We ran r²SCAN on SrPd3O6 (space group Cmmm) (at 600 K) and found that its κL ∥ a (within one 100 nm grain) is 9.2 W/mK, its b-axis κph within one 100 nm crystallite is 7.9 W/mK and its lattice thermal conductivity along the c axis within a single 100 nm grain is 11 W/mK.
We ran r²SCAN on In2SiO5 (space group Pnnm) (at 600 K) and found that its κL ∥ a (within one 100 nm grain) is 1.8 W/mK, its b-axis κph within one 100 nm crystallite is 2.6 W/mK and its lattice thermal conductivity along the c axis within a single 100 nm grain is 2.6 W/mK.
We ran r²SCAN on Be2SnGeP4 (space group I-4) (at 600 K) and found that its κL ∥ a (within one 100 nm grain) is 7.7 W/mK, its b-axis κph within one 100 nm crystallite is 7.7 W/mK and its lattice thermal conductivity along the c axis within a single 100 nm grain is 6.2 W/mK.
When CuIn5Se4S4 (space group P-42m) (at 300 K) is calculated with r2SCAN+rVV10, the κL ∥ a (within one 100 nm grain) is 2.5 W/mK, the b-axis κph within one 100 nm crystallite is 2.5 W/mK and the lattice thermal conductivity along the c axis within a single 100 nm grain is 1.6 W/mK.
We ran r2SCAN+rVV10 on KZnAs (space group P63/mmc) (at 600 K) and found that its κL ∥ a (within one 100 nm grain) is 2.1 W/mK, its b-axis κph within one 100 nm crystallite is 2.1 W/mK and its lattice thermal conductivity along the c axis within a single 100 nm grain is 0.60 W/mK.
We ran r²SCAN on BaMg₂O₈V₂ (space group I4₁/acd) (300 K) and found that its κL ∥ a (within one 100 nm grain) is 1.9 W/mK, its b-axis κph within one 100 nm crystallite is 1.9 W/mK and its lattice thermal conductivity along the c axis within a single 100 nm grain is 3.3 W/mK.
When CuF₆MgRh (space group P4₂nm) (300 K) is calculated with r²SCAN, the κL ∥ a (within one 100 nm grain) is 2.6 W/mK, the b-axis κph within one 100 nm crystallite is 2.6 W/mK and the lattice thermal conductivity along the c axis within a single 100 nm grain is 2.4 W/mK.
We ran r2SCAN+U on SrCaCoF7 (space group Pnma) (at 300 K) and found that its κL ∥ a (within one 100 nm grain) is 1.1 W/mK, its b-axis κph within one 100 nm crystallite is 1.0 W/mK and its lattice thermal conductivity along the c axis within a single 100 nm grain is 1.3 W/mK.